First-principles data

[r2SCAN+rVV10 with HSE06 band edges] As4Ga4HgSe (R3m, #160), Si_Ga defect, Wyckoff position 3a (0, 0, 0.4): ε(1+/0) − E_v = 0.98 eV, E_c − ε(1+/0) = 0.00 eV
[r2SCAN meta-GGA] IrPS (P213): average volume per atom = 15.2 Å3/atom
[r2SCAN meta-GGA] BSb6Ti10 (P-31m, #162): Fermi-level density of states = 0.67 per eV per atom
[r2SCAN meta-GGA] CoFeZr (Imma, #74): ρ × λ (worst axis) = 14.5 ×10⁻¹⁶ Ω m², transport spin polarization P_t = 27 %
[HSE06 hybrid DFT] theta-Al2O3, v_Al–Mg_Al (remark: Mg_Al–v_Al(-3) may not be converged; Mg_Al–v_Al can rearrange into a lower defect): E_bind for (Mg_Al–v_Al) (q = -3) formed from Mg_Al (q = -1) + v_Al (q = -2) (positive = bound) = -0.54 eV
[r2SCAN meta-GGA] Ni12Ti3Zr (P4/mmm, #123): partial DOS of Zr 4d states at E_F per eV and Zr atom = 0.12, partial DOS of Ti 3d states at E_F per eV and Ti atom = 0.38, partial DOS of Ni 3d states at E_F per eV and Ni atom = 0.077
[r2SCAN meta-GGA] Nb3Ni5Sb5 (C2, #5): Pugh ratio (K/G) = 1.92, longitudinal sound velocity v_L = 5.21 km/s, shear wave velocity = 2.89 km/s, v_m = 3.22 km/s, Θ_D = 355 K, κ_L,min = 0.84 W/(m K)
[r2SCAN meta-GGA] Si (100) with a ZrSi2 overlayer, with Au segregated at the interface: energy per unit interface area = 0.92 J m-2